First-principles data

Task: estimate the PBEsol+DMFT result for tetragonal VPd2Cu (P4/mmm, #123).
Answer: linear specific heat coefficient γ 12.760 mJ/(mol K²)

Q: What does r2SCAN give for trigonal Ba3CaPt2O9 (P-3m1, #164)?
A: The hull distance is 31 meV per atom, the cohesive energy (E_coh) is 5.01 eV/atom, the DOS at EF is 0.50 per eV per atom, the unrenormalised electronic heat capacity coefficient is 17.7 mJ/(mol K²), the density is 7.71 g cm⁻³ and the formation energy with SOC is -2.032 eV/atom.